DFT results

Within DFT (r2SCAN), SnNb₂Ta (No. 40) is found to have a r2SCAN resistivity of a square wire of width 8 nm at 300 K of 158.8 uOhm cm. Ti₂ZrB₆ (No. 191) was studied in DFT (r2SCAN), where its r2SCAN resistivity of a square wire of width 8 nm at 300 K equals 29.0 uOhm cm.